DFT results

At the DFT-r2SCAN level, Sr2Zn4InAl3 (P-4m2) shows an unscreened free-electron (Drude) plasma energy of 5.92 eV, a minimum Drude plasma frequency over polarization directions of 5.78 eV, a lowest volume plasmon energy E_p of 11.95 eV, a quasi-static Q_LSPR (−ε_1/ε_2) at 633 nm of 0.05, a solar absorptance α_s (opaque) of 37 % and a T_lum (film thickness 10 nm) of 23 %.
At the DFT-r2SCAN level, triclinic KAsBrF3 (#2) shows a ΔE_hull of 0.0 meV per atom, an atomization energy per atom of 3.49 eV/atom and a density ρ of 3.43 g/cm^3.
At the r²SCAN+rVV10 level, monoclinic C3H5F5N2O2V2 (#4) shows a ΔE_hull of 121 meV per atom, an atomization energy per atom of 4.92 eV/atom and a density ρ of 2.55 g/cm^3.
At the DFT-PBEsol level, tetragonal YVSe4 (#141) shows a formation energy of -1.0 eV/atom.
At the DFT-r2SCAN level, Ir-193 Mossbauer data on rhombohedral K4IrO6 (#167) shows an Ir Mössbauer shift δ (w.r.t. Ir metal) of 2.30 mm/s.
According to r²SCAN+U, tetragonal Fr2KMnF6 (#139) has an effective density of states for holes at T = 300 K of 1e+21 per cm³, an energy separation to the next valence band of the same spin of 1.47 eV and an E_VBM − E_VBM(opposite spin) of 1.89 eV.
According to DFT-r2SCAN, monoclinic La6Rh2O (#14) has a V/N of 28 Å³ per atom.
According to DFT-r2SCAN, the (20-1) surface of Er3CoSi3 (C2/m) (ending in Er over Er2Si) has an outward relaxation of surface Er atoms relative to the slab center of -0.17 Å.
According to r²SCAN+SOC, gamma′-tetranickel nitride has a μ_orb of N (spins ∥ c) of 0.003 μ_B and an orbital moment of N for a-axis magnetisation of 0.002 μ_B.
At the r²SCAN+rVV10 with HSE06 band edges level, hexagonal WMoSe2S2 (#187) (remark: only lower bounds) shows a p-type Fermi-level pinning energy relative to the valence band maximum of -1.50 eV and an n-type doping limit (E_CBM − E_F) of -1.34 eV.
According to DFT-r2SCAN, Sm3(BO3)S3 (P-1) (at 600 K) has a phonon thermal conductivity (κ_ph) of 1.7 W/m·K, a lattice thermal conductivity κ_l in the absence of isotopic disorder of 1.7 W/m·K, a lattice thermal conductivity κ_L for 100 nm grains of 1.3 W/m·K, a phononic thermal diffusivity of 0.76 mm²/s, a volumetric specific heat at constant volume of 2.19 MJ/(m³ K) and a heat-capacity-weighted anharmonic linewidth (% of frequency) of 4.8.
At the HISS+SOC level, tetragonal TiZr2Al (#139) (fixed ScZr2Al cell) shows a computed VBM–CBM gap of 0.0 eV.
According to DFT-r2SCAN, orthorhombic NbRuRhIr (#47) has an electronic density of states N(E_F) with SO coupling of 0.69 per eV per atom and an E_coh (SOC) of 6.52 eV/atom.
At the DFT-PBEsol level, tetragonal SiGe3 (#122) shows a softest optical mode frequency at q = 0 (negative if unstable) of 80.63 1/cm.
At the DFT-r2SCAN level, tetragonal LiAg2VO4 (#82) shows a principal component of the electric field gradient at the lithium site of -0.02 ×10²¹ V/m², an EFG asymmetry parameter η at the Li site of 0.00, a magnitude of e²qQ/h at the Li site of 0.019 MHz, a position of the highest-frequency peak in the lithium NQR spectrum of 0.010 MHz, a principal component of the electric field gradient at the vanadium site of 0.147 ×10²¹ V/m² and an EFG asymmetry parameter η at the V site of 0.00.
According to DD-RSH-CAM, monoclinic KTl2TaO4 (#8) (under biaxial strain of -0.5% in the (001) plane) has a computed minimum direct band gap of 4.974 eV.
At the r²SCAN+rVV10 level, orthorhombic C8H9BrO2 (#62) shows a shortest C–H distance of 1.08 Å, a shortest C–O distance of 1.35 Å, a minimum C–C interatomic distance of 1.38 Å and a shortest C–Br distance of 1.91 Å.
According to r²SCAN+rVV10 shifted to the HSE06 gap, Tl3Dy3PaS8 (R-3m) (remark: 4f levels left out) has a computed blueshift of the absorption onset from the bandgap of 0.44 eV, a threshold energy for direct absorption of 10 per micrometer of 4.68 eV, an α_direct at λ = 589 nm of 0.54 per μm and a maximum theoretical PV efficiency for a 0.5-micrometer-thick absorber (direct absorption only) of 13.7 %.
According to r²SCAN with HSE06 band edges, an Al_C center in tetragonal B2CS (#122) (at the defect's most favorable μ limit) has a defect formation energy ΔH_D,q (q = +3, E_F = E_V) of 7.33 eV, a defect formation energy ΔH_D,q (q = +2, E_F = E_V) of 6.78 eV, a defect formation energy ΔH_D,q (q = +1, E_F = E_V) of 6.96 eV, a defect formation energy ΔH_D,q (q = 0, E_F = E_V) of 7.73 eV and a defect formation energy ΔH_D,q (q = -1, E_F = E_V) of 9.12 eV.
At the DFT-r2SCAN level, Sc5Mg24 (I-43m) shows a mean atoms-in-molecules (AIM) basin volume for Sc of 18.1 Å^3 and a mean atoms-in-molecules (AIM) basin volume for Mg of 21.4 Å^3.
At the DFT-r2SCAN level, tetragonal SrZn2Ga6 (#123) shows a minimum Zn–Zn interatomic distance of 2.42 Å, a shortest Zn–Ga distance of 2.60 Å, a minimum Ga–Ga interatomic distance of 2.78 Å and a shortest Sr–Ga distance of 3.41 Å.
According to HSE06+SOC, n-type carriers in tetragonal strontium trisulfide (#113) has a Seebeck coefficient (1e+18 cm⁻³ doping, 300 K) of -502 μV K⁻¹, a Seebeck coefficient (1e+19 cm⁻³ doping, 300 K) of -307 μV K⁻¹, a Seebeck coefficient (1e+20 cm⁻³ doping, 300 K) of -137 μV K⁻¹ and a Seebeck coefficient (1e+21 cm⁻³ doping, 300 K) of -65 μV K⁻¹.
At the DFT-PBEsol level, tetragonal SnGeSi6 (#111) (under biaxial strain of -1.2% in the (001) plane) shows a softest optical mode frequency at q = 0 (negative if unstable) of 74.78 1/cm.
According to DFT-r2SCAN, cubic Ta3VC4 (#221) has a formation energy of -0.7 eV/atom.
According to r²SCAN+U, monoclinic Cu2PtO4 (#12) has a ΔE_hull of 103 meV per atom, a density ρ of 8.28 g/cm^3 and a SOC-corrected formation energy of -0.687 eV/atom.
According to DFT-HSE06, Zn_Al–Si_Al in alpha-alumina (remark: some electrons of Si_Al–Zn_Al(-4) may be the host's own; Si_Al–Zn_Al(-4) may not be converged; some electrons of Si_Al(-3) may be the host's own) has a pair binding energy for Si_Al^{3-} + Zn_Al^{-} → (Si_Al–Zn_Al)^{4-} (energy released on pairing) of -0.61 eV.
At the DFT-r2SCAN level, orthorhombic Yb2Ga (#62) (remark: metallic, and in good metals electrons carry most of the heat) shows a bulk-to-shear modulus ratio of 1.72, a longitudinal sound velocity v_L of 2.73 km s⁻¹, a transverse elastic wave velocity v_t of 1.56 km s⁻¹, an average sound velocity of 1.74 km s⁻¹, a Debye temperature of 175 K and a minimum phonon thermal conductivity of 0.37 W/m·K.
At the r²SCAN+SOC level, Ga2TeSe2 (I41md) shows a thermoelectric power of the undoped crystal at 900 K of -689 μV K⁻¹.
According to r²SCAN+rVV10, tetragonal Sr2SnAs2 (#127) has an electronic density of states N(E_F) with SO coupling of 0.44 per eV per atom.
At the DFT-PBEsol level, a P_N center in orthorhombic ZrTiN (#59) (site fraction 1/8) shows a substitutional energy of 2.7 eV.
According to r²SCAN+U+rVV10, tetragonal Tl3MnCl5 (#140) has a mean Bader charge on thallium atoms of 0.75 e, a mean Bader charge on manganese atoms of 1.39 e and a mean Bader charge on chlorine atoms of -0.73 e.
At the DFT-r2SCAN level, K4Mg2PbSn (Amm2) shows a ΔE_hull of 0.0 meV per atom, an atomization energy per atom of 1.86 eV/atom, a density ρ of 2.79 g/cm^3 and a SOC-corrected formation energy of -0.253 eV/atom.